Simulation summary

cubic tetranickel nitride by WC -> volume of the unit cell 50.27 Å³, number of atoms in the cell 5
rhombohedral ordered Cd0.2Hg0.6Zn0.2Te (space group R3m) by optB86b-vdW+U -> cell volume V (hexagonal axes, 30 atoms) 1023 Å³, volume per atom 34.09 Å³
Sr2RuZnO6 (space group I4/m) by r2SCAN meta-GGA -> unit cell volume (Z = 2) 244.3 Å³
KZnLuH6 (space group P3m1) by GGA-PBEsol -> unit cell volume 89.06 Å³, number of atoms in the cell 9
Pt4HgSn7 (space group P-43m) by r2SCAN meta-GGA -> unit-cell volume 269.9 Å³, number of formula units Z 1
tetragonal MoZn3 (space group P4/mmm) by HSEsol+SOC -> unit-cell volume 56.86 Å³, number of formula units Z 1, volume per atom 14.22 Å³
orthorhombic Sr4SbCl5 (space group Immm) by r2SCAN meta-GGA -> conventional cell volume (20 atoms) 654.0 Å³
Sr2MnGe3(PO4)6 (space group P-1) by r2SCANh -> cell volume V 423.4 Å³, number of formula units Z 1
cubic ZrCr2Mn (space group F-43m) by GGA-PBEsol -> unit-cell volume 210.1 Å³, number of formula units Z 4
rhombohedral SrBi2Sc2O7 (space group R32) by GGA-PBEsol -> volume of the unit cell (hexagonal axes, 36 atoms) 664.9 Å³
hexagonal Cu6In2BiSb (space group P-6m2) by DFT-LDA -> unit cell volume (Z = 1) 168.5 Å³, volume per atom 16.85 Å³
EuTa2S6 (space group P21/c) by r2SCAN meta-GGA -> cell volume V (Z = 4) 825.8 Å³
Cs2Li2SnO4 (space group C2/m) by SevenNet-l3i5+D3(BJ) (machine-learned potential) -> cell volume 273.9 Å³, number of atoms in the cell 18, volume per atom 15.22 Å³
tetragonal YSc2InN4 (space group P4mm) by GGA-PBE -> cell volume V (Z = 1) 102.5 Å³, volume per atom 12.82 Å³
monoclinic Li3Al2H8(BH4) (space group C2) by r2SCAN meta-GGA -> conventional cell volume 402.5 Å³, number of formula units Z 2
YIr2GeP (space group I4mm) by r2SCAN meta-GGA -> unit cell volume 165.1 Å³, number of atoms in the cell 10